| formula | symmetry | functional | volume [Å³ per atom] |
|---|---|---|---|
| CaAgAuIn | F4̄3m | r²SCAN | 21.3 |
| La₄CrOS₆ | Cm | r²SCAN | 22.3 |